Simulation summary

Formula	Symmetry	System	Method	Cubic anharmonicity of the forces at classical thermal amplitudes as a percentage of the harmonic term	Percentage contribution of four-phonon processes to the scattering of heat-carrying phonons	Percentage of κ_lat carried by phonon coherences
HfMnS5Sr2	No. 36	at 600 K	r2SCAN	27	17	31
BaNiO5Y2	No. 71	at 300 K	r²SCAN+U	14	12	15